Simulation summary

## BeSnAsP (I2_12_12_1), positive charge carriers (holes)
r2SCAN with spin–orbit coupling results
remark: The undoped crystal's own electrons and holes change the coefficient by 10 μV/K or more up to 10¹⁸ per cm³ at 900 K, and the second set's often at heavier doping and lower temperature too. Those values hang on the gap, and on giving electrons and holes the same relaxation time. r2SCAN usually makes a gap too narrow. HSE06 gives these bands a gap of 1.33 eV
S at carrier concentration 1e+18 cm⁻³ and T = 900 K: 576 uV/K
S at carrier concentration 1e+19 cm⁻³ and T = 900 K: 417 uV/K
S at carrier concentration 1e+20 cm⁻³ and T = 900 K: 239 uV/K
S at carrier concentration 1e+21 cm⁻³ and T = 900 K: 104 uV/K

## AgMgVO4 (Pnma), Ag vacancy, in equilibrium with the phases into which the crystal would decompose
r2SCAN with HSE06 band edges results
remark: further charges may be stable
midgap formation energy: -0.09 eV

## MnPt6In (P4/mmm)
r2SCAN results
Fermi-level DOS including spin-orbit effects: 0.79 per eV per atom

## ScRuCuIn (Pmmm)
r2SCAN results
wavelength of the reflectance dip: 450 nm
dip reflectance: 45 %